At the r²SCAN+rVV10 level, BiBeCl5 [P2_1/c] shows a cell volume V of 706.7 Å³ and a number of atoms in the cell of 28.
At the r2SCAN level, SrRu2As2 [I4/mmm] shows a unit cell volume of 198.6 Å³ and a number of atoms in the cell of 10.
According to MACE-MPA-0 (machine-learned potential), Al4PAsSb2 [Cm] has a unit cell volume of 407.4 Å³ and a number of formula units Z of 2.
At the r2SCAN level, PrScO3 [Pnma] shows a unit cell volume (Z = 4) of 262.4 Å³.